Calculated properties

Formula & Space group & Method & Theoretical minimum direct band gap [eV] \\
\hline
cubic Pb$_{2}$CrOsO$_{6}$ & Fm$\bar{3}$m & r²SCAN & 1.65 \\
MgSc2O4 & Fd-3m & HSE06 & 5.73 \\